DFT results

hcp Co (space group No. 194), +1.5% shear strain between [1-100] and [0001]
functional: PBEsol+DMFT
coefficient of the T-linear term in the electronic heat capacity: 12.96 mJ/(mol K²)
observed: unstrained Co (P63/mmc): Sommerfeld coefficient 4.73 mJ/(mol K²) (low-temperature specific heat)

H-phase Ti2AlC
functional: r2SCAN
phonon contribution to the entropy (T = 50 K): 1.6 J/(mol K)
phonon contribution to the entropy (T = 100 K): 12.4 J/(mol K)
phonon contribution to the entropy (T = 200 K): 43.6 J/(mol K)
phonon contribution to the entropy (T = 298 K): 71.6 J/(mol K)
phonon contribution to the entropy (T = 600 K): 132.0 J/(mol K)
phonon contribution to the entropy (T = 1000 K): 180.8 J/(mol K)

Ag2Cr2O7 (space group C2/m)
functional: r2SCAN
isochoric molar heat capacity at 50 K: 70 J/(mol K)
isochoric molar heat capacity at 100 K: 121 J/(mol K)
isochoric molar heat capacity at 200 K: 178 J/(mol K)
isochoric molar heat capacity at 298 K: 209 J/(mol K)
isochoric molar heat capacity at 600 K: 250 J/(mol K)
isochoric molar heat capacity at 1000 K: 265 J/(mol K)

tetragonal YScS2 (space group No. 123)
functional: r2SCAN
isotropically averaged linear thermal expansion coefficient (TEC) at 300 K: 12.90 ppm/K
macroscopic Grüneisen parameter at 300 K: 2.001
Cp (300 K): 94.56 J/(mol K)
entropy at 298.15 K: 117.80 J/(mol K)

monoclinic Ni3O2(BO3) (space group No. 10)
functional: r²SCAN+U
E above hull: 0.0 meV atom⁻¹
electronic density of states at the Fermi level N(EF): 0.26 per eV per atom
Sommerfeld constant without mass enhancement: 5.58 mJ/(mol K²)
D_calc: 5.40 g/cc

tetragonal TiAl (space group No. 123), on the lattice of MnAl
functional: PBEsol+DMFT
coefficient of the T-linear term in the electronic heat capacity: 5.054 mJ/(mol K²)

Ni3MnSe8 (space group R-3m)
functional: r²SCAN+rVV10
E above hull: 42 meV atom⁻¹
crystal binding energy relative to isolated atoms: 3.71 eV atom⁻¹
electronic density of states at the Fermi level N(EF): 0.35 per eV per atom
Sommerfeld constant without mass enhancement: 10.1 mJ/(mol K²)
D_calc: 6.04 g/cc

cubic ScNiPdIn (space group No. 216)
functional: PBEsol+DMFT
coefficient of the T-linear term in the electronic heat capacity: 6.180 mJ/(mol K²)

PdAu2Bi2Sb2 (space group C2/m)
functional: r²SCAN+rVV10
E above hull: 91 meV atom⁻¹
crystal binding energy relative to isolated atoms: 3.31 eV atom⁻¹
electronic density of states at the Fermi level N(EF): 0.39 per eV per atom
Sommerfeld constant without mass enhancement: 6.37 mJ/(mol K²)
D_calc: 11.26 g/cc
formation energy per atom including spin-orbit coupling: -0.043 eV atom⁻¹

Ni2SiP (space group Pbca)
functional: r2SCAN
E above hull: 23 meV atom⁻¹
crystal binding energy relative to isolated atoms: 4.80 eV atom⁻¹
electronic density of states at the Fermi level N(EF): 0.35 per eV per atom
Sommerfeld constant without mass enhancement: 3.32 mJ/(mol K²)
D_calc: 5.96 g/cc

V5Ge3 (space group I4/mcm)
functional: r2SCAN
E above hull: 0.0 meV atom⁻¹
crystal binding energy relative to isolated atoms: 4.80 eV atom⁻¹
electronic density of states at the Fermi level N(EF): 0.34 per eV per atom
Sommerfeld constant without mass enhancement: 6.40 mJ/(mol K²)
D_calc: 7.09 g/cc

rhombohedral YCu3S3 (space group No. 148)
functional: r2SCAN
isochoric molar heat capacity at 50 K: 55.3 J/(mol K)
isochoric molar heat capacity at 100 K: 107.1 J/(mol K)
isochoric molar heat capacity at 200 K: 149.8 J/(mol K)
isochoric molar heat capacity at 298 K: 162.4 J/(mol K)
isochoric molar heat capacity at 600 K: 171.5 J/(mol K)
isochoric molar heat capacity at 1000 K: 173.6 J/(mol K)

hexagonal NdNi4Al6 (space group No. 187)
functional: r²SCAN+DMFT at 600 K with a fixed double counting
remark: 4f levels left out
magnetic-ion character at the poorer band edge in DMFT, set to 0 if gapless or if a wide band determines the gap: 0.00 %
electronic heat capacity coefficient by DMFT: 13.1 mJ/(mol K²)

monoclinic TiBO3 (space group No. 15)
functional: harmonic phonons (r²SCAN+U, with PBEsol+U's Born charges)
ratio of upper to lower edge of the lowest phonon band gap (r2SCAN+U, 1 if no gap): 1.11
r2SCAN+U ZPE: 100.8 meV atom⁻¹
S_vib (298 K, r2SCAN+U): 64.0 J/(mol K)
r2SCAN+U harmonic constant-volume heat capacity at 298 K: 77.0 J/(mol K)

trigonal GaAlAs2 (space group No. 156)
functional: PET-OMAD-S (machine-learned potential)
lowest q = 0 optical phonon frequency ν_opt (minus sign if imaginary): 56.34 cm⁻¹
isotropically averaged linear thermal expansion coefficient (TEC) at 300 K: 2.571 ppm/K
CTE perpendicular to c at 300 K: 3.515 ppm/K
αc at 300 K: 0.684 ppm/K
macroscopic Grüneisen parameter at 300 K: 0.313
Cp (300 K): 91.12 J/(mol K)

tetragonal ScZr3Zn4 (space group No. 123)
functional: r2SCAN
E above hull: 6 meV atom⁻¹
crystal binding energy relative to isolated atoms: 3.71 eV atom⁻¹
electronic density of states at the Fermi level N(EF): 0.57 per eV per atom
Sommerfeld constant without mass enhancement: 10.80 mJ/(mol K²)
D_calc: 6.56 g/cc

hexagonal Ti5Ge3C (space group No. 193)
functional: r2SCAN
E above hull: 0.0 meV atom⁻¹
crystal binding energy relative to isolated atoms: 5.58 eV atom⁻¹
electronic density of states at the Fermi level N(EF): 0.63 per eV per atom
Sommerfeld constant without mass enhancement: 13.41 mJ/(mol K²)
D_calc: 6.01 g/cc

Hf6Fe5Co (space group Immm), (001) surface, 6.6 Å film
functional: PBEsol+DMFT
coefficient of the T-linear term in the electronic heat capacity: 62.80 mJ/(mol K²)

monoclinic Hf6CP2 (space group No. 14)
functional: r2SCAN
E above hull: 48 meV atom⁻¹
crystal binding energy relative to isolated atoms: 6.80 eV atom⁻¹
electronic density of states at the Fermi level N(EF): 0.50 per eV per atom
Sommerfeld constant without mass enhancement: 10.62 mJ/(mol K²)
D_calc: 12 g/cc
formation energy per atom including spin-orbit coupling: -0.967 eV atom⁻¹

Ru4Al13 (space group C2/m)
functional: r2SCAN
E above hull: 0.0 meV atom⁻¹
crystal binding energy relative to isolated atoms: 4.80 eV atom⁻¹
electronic density of states at the Fermi level N(EF): 0.21 per eV per atom
Sommerfeld constant without mass enhancement: 8.3 mJ/(mol K²)
D_calc: 4.81 g/cc

monazite-type LaAsO4 (space group No. 14)
functional: r2SCAN
isochoric molar heat capacity at 50 K: 22.8 J/(mol K)
isochoric molar heat capacity at 100 K: 55.2 J/(mol K)
isochoric molar heat capacity at 200 K: 92.4 J/(mol K)
isochoric molar heat capacity at 298 K: 112.2 J/(mol K)
isochoric molar heat capacity at 600 K: 136.8 J/(mol K)
isochoric molar heat capacity at 1000 K: 144.6 J/(mol K)

tetragonal VNbWC3 (space group No. 107)
functional: PBEsol+DMFT
coefficient of the T-linear term in the electronic heat capacity: 7.812 mJ/(mol K²)

orthorhombic IrPt2Zn8 (space group No. 71)
functional: r2SCAN
E above hull: 16 meV atom⁻¹
crystal binding energy relative to isolated atoms: 3.14 eV atom⁻¹
electronic density of states at the Fermi level N(EF): 0.30 per eV per atom
Sommerfeld constant without mass enhancement: 7.7 mJ/(mol K²)
D_calc: 11.57 g/cc
formation energy per atom including spin-orbit coupling: -0.372 eV atom⁻¹

Ba2YMnTe5 (space group Cmc21)
functional: r²SCAN+rVV10
E above hull: 41 meV atom⁻¹
crystal binding energy relative to isolated atoms: 4.28 eV atom⁻¹
electronic density of states at the Fermi level N(EF): 0.33 per eV per atom
Sommerfeld constant without mass enhancement: 6.93 mJ/(mol K²)
D_calc: 5.57 g/cc
formation energy per atom including spin-orbit coupling: -1.521 eV atom⁻¹

monoclinic Mg2In3Bi2 (space group No. 12)
functional: r²SCAN+rVV10
E above hull: 115 meV atom⁻¹
crystal binding energy relative to isolated atoms: 2.42 eV atom⁻¹
electronic density of states at the Fermi level N(EF): 0.34 per eV per atom
Sommerfeld constant without mass enhancement: 5.67 mJ/(mol K²)
D_calc: 7.18 g/cc
formation energy per atom including spin-orbit coupling: -0.029 eV atom⁻¹

Ag6InSb (space group P4/mmm)
functional: r2SCAN
E above hull: 64 meV atom⁻¹
crystal binding energy relative to isolated atoms: 2.77 eV atom⁻¹
electronic density of states at the Fermi level N(EF): 0.25 per eV per atom
Sommerfeld constant without mass enhancement: 4.80 mJ/(mol K²)
D_calc: 9.73 g/cc
formation energy per atom including spin-orbit coupling: 0.003 eV atom⁻¹

Ni7Si (space group Fm-3m)
functional: PBEsol+DMFT
coefficient of the T-linear term in the electronic heat capacity: 67.928 mJ/(mol K²)

tetragonal Nd2MgGe2 (space group No. 127)
functional: r2SCAN
E above hull: 0.0 meV atom⁻¹
electronic density of states at the Fermi level N(EF): 0.33 per eV per atom
Sommerfeld constant without mass enhancement: 3.95 mJ/(mol K²)
D_calc: 6.22 g/cc

tetragonal HfNiIrGa (space group No. 119)
functional: r2SCAN
E above hull: 55 meV atom⁻¹
crystal binding energy relative to isolated atoms: 5.94 eV atom⁻¹
electronic density of states at the Fermi level N(EF): 0.33 per eV per atom
Sommerfeld constant without mass enhancement: 3.08 mJ/(mol K²)
D_calc: 14.05 g/cc
formation energy per atom including spin-orbit coupling: -0.691 eV atom⁻¹

tetragonal Rb2UO4 (space group No. 139)
functional: r2SCAN
phonon contribution to the entropy (T = 50 K): 27.3 J/(mol K)
phonon contribution to the entropy (T = 100 K): 77.7 J/(mol K)
phonon contribution to the entropy (T = 200 K): 157.5 J/(mol K)
phonon contribution to the entropy (T = 298 K): 214.2 J/(mol K)
phonon contribution to the entropy (T = 600 K): 326.9 J/(mol K)
phonon contribution to the entropy (T = 1000 K): 413.7 J/(mol K)

tetragonal Sr2RhIr3Sn4 (space group No. 115)
functional: r2SCAN
E above hull: 0.0 meV atom⁻¹
crystal binding energy relative to isolated atoms: 4.92 eV atom⁻¹
electronic density of states at the Fermi level N(EF): 0.49 per eV per atom
Sommerfeld constant without mass enhancement: 11.4 mJ/(mol K²)
D_calc: 9.92 g/cc
formation energy per atom including spin-orbit coupling: -0.559 eV atom⁻¹

tetragonal BaCu2O2 (space group No. 141)
functional: a learned potential, quasi-harmonic to first order, at constant pressure, without any electrons' part, on a structure that the potential relaxed and DFT didn't
constant-pressure heat capacity at 300 K from a machine-learning potential: 107.5 J/(mol K)